Simulation summary

## Ni3Co [P63/mmc]
PBEsol+DMFT results
Sommerfeld coefficient: 91.16 mJ/(mol K²)

## La3YCu2 [Pmc21]
r2SCAN results
energy above hull (E_hull): 23 meV/atom
atomization energy per atom: 4.07 eV per atom
density of states at the Fermi level: 0.85 per eV per atom
bare Sommerfeld coefficient: 12.06 mJ/(mol K²)
mass density: 6.39 g/cm^3